DD-RSH-CAM gives a zinc vacancy in hexagonal La<sub>3</sub>ZnGaSe<sub>7</sub> (space group P6<sub>3</sub>, No. 173) a transition level above valence band (+2/+1) of 0.32 eV, a transition level below conduction band (+2/+1) of 2.37 eV, a transition level above valence band (+1/0) of 0.34 eV, a transition level below conduction band (+1/0) of 2.35 eV, a transition level above valence band (0/-2) of 0.63 eV and a transition level below conduction band (0/-2) of 2.06 eV.
r²SCAN+rVV10 gives Ag2TaBr8 (space group P2/m) a computed band gap of 0.00 eV.
optB88-vdW gives the (11-20) surface of AgAlSe2 (space group P3m1) (3.7 Å film) a surface ionization energy of 6.03 eV.
r²SCAN gives monoclinic LiY<sub>2</sub>OsO<sub>6</sub> (space group P2<sub>1</sub>/c, No. 14) a largest spin moment within a sphere of 1.35 μB and a best other order less best altermagnet of -0.4 meV per magnetic atom.